{"compound": "AsCuF5", "space_group": "C2/c, No. 15", "method": "r2SCAN+U+rVV10", "electrons per atom (filled shells, F 2p)": 5.6, "band centre from the valence band top (filled shells, F 2p) [eV]": -3.32}
{"compound": "Al15Cu2La5Pt3", "space_group": "I4mm, No. 107", "method": "r²SCAN", "electrons per atom (filled shells, La 5d)": 2.3, "band centre from the Fermi level (filled shells, La 5d) [eV]": -2.12, "electrons per atom (filled shells, La 4f)": 0.1, "band centre from the Fermi level (filled shells, La 4f) [eV]": -1.64, "electrons per atom (filled shells, Pt 5d)": 9.0, "band centre from the Fermi level (filled shells, Pt 5d) [eV]": -3.83}
{"compound": "As7Ga8P", "space_group": "F-43m, No. 216", "method": "r²SCAN", "electrons per atom (filled shells, Ga 4s)": 1.1, "band centre from the valence band top (filled shells, Ga 4s) [eV]": -7.03, "electrons per atom (filled shells, Ga 4p)": 1.8, "electrons per atom (filled shells, As 4s)": 1.4, "band centre from the valence band top (filled shells, As 4s) [eV]": -11.01, "electrons per atom (filled shells, As 4p)": 3.6}
{"compound": "hexagonal PRuZr", "method": "r²SCAN", "electrons per atom (filled shells, Zr 4d)": 3.1, "band centre from the Fermi level (filled shells, Zr 4d) [eV]": -3.14, "electrons per atom (filled shells, Ru 4d)": 7.3, "band centre from the Fermi level (filled shells, Ru 4d) [eV]": -2.86, "electrons per atom (filled shells, P 3p)": 3.6, "band centre from the Fermi level (filled shells, P 3p) [eV]": -5.02}
{"compound": "δ-AlHO2", "space_group": "Pmn21, No. 31", "method": "r²SCAN", "electrons per atom (filled shells, Al 3p)": 0.7, "band centre from the valence band top (filled shells, Al 3p) [eV]": -3.91, "electrons per atom (filled shells, O 2p)": 5.1, "band centre from the valence band top (filled shells, O 2p) [eV]": -2.98, "electrons per atom (filled shells, H 1s)": 0.4, "band centre from the valence band top (filled shells, H 1s) [eV]": -6.15}
{"compound": "Sr2Pt4Sn3Bi", "space_group": "P-4m2", "method": "r²SCAN", "electrons per atom (filled shells, Pt 5d)": 9.2, "band centre from the Fermi level (filled shells, Pt 5d) [eV]": -3.37, "electrons per atom (filled shells, Sn 5s)": 1.5, "band centre from the Fermi level (filled shells, Sn 5s) [eV]": -7.75, "electrons per atom (filled shells, Sn 5p)": 2.9, "band centre from the Fermi level (filled shells, Sn 5p) [eV]": -3.35}
{"compound": "La3O9Re2", "space_group": "P-1, No. 2", "method": "r²SCAN", "electrons per atom (filled shells, La 5d)": 1.1, "band centre from the valence band top (filled shells, La 5d) [eV]": -4.75, "electrons per atom (filled shells, La 4f)": 0.2, "band centre from the valence band top (filled shells, La 4f) [eV]": -3.61, "electrons per atom (filled shells, Re 5d)": 4.5, "band centre from the valence band top (filled shells, Re 5d) [eV]": -5.16}
{"compound": "AgInLaSr", "space_group": "F-43m, No. 216", "method": "r²SCAN", "electrons per atom (filled shells, La 5d)": 2.3, "band centre from the Fermi level (filled shells, La 5d) [eV]": -1.55, "electrons per atom (filled shells, La 4f)": 0.1, "band centre from the Fermi level (filled shells, La 4f) [eV]": -0.92, "electrons per atom (filled shells, Ag 4d)": 9.8, "band centre from the Fermi level (filled shells, Ag 4d) [eV]": -4.61}